DFT results

GaAg2CaGe (No. 107), on the lattice of SrAg2GaGe by DFT (PBEsol) (remark: without LO-TO splitting) → ω_max(Γ) 220 cm^-1
2H-CdI2 (P-3m1) by rev-vdW-DF2 (remark: without LO-TO splitting) → ω_max(Γ) 131 cm^-1
RhAsSe (No. 198), at 5 GPa by r2SCAN+D3(BJ) (remark: without LO-TO splitting) → ω_max(Γ) 296 cm^-1
HgSb2Se2Cl2 (No. 12) by r2SCAN meta-GGA (remark: without LO-TO splitting) → ω_max(Γ) 215 cm^-1